First-principles data

## Hf4ON (P21/c)
anisotropic Eliashberg theory in r2SCAN results
superconducting temperature by anisotropic Eliashberg theory in r2SCAN: 0.5 K

## SrCu2Be (R-3m)
anisotropic Eliashberg theory in r2SCAN results
superconducting temperature by anisotropic Eliashberg theory in r2SCAN: 0.7 K